Calculated properties

Crystal	Symmetry	Functional	Remark	Result
cubic LuMg(100)/cubic MgS(100) Schottky contact	-	r²SCAN+rVV10 with HSE06 band edges	this method failed a lab check: a barrier's change between two metals on one substrate	n-type Schottky barrier 0.902 eV; p-type Schottky barrier 2.93 eV
orthorhombic Sc₂ZrNi₄Ge₂Si₂	Immm	DFT-r2SCAN	-	σ_abs/V for a small spherical nanoparticle in water at λ = 400–700 nm 14 μm²/μm³; σ_abs/V for a small spherical nanoparticle in water at λ = 700–1350 nm 5.0 μm²/μm³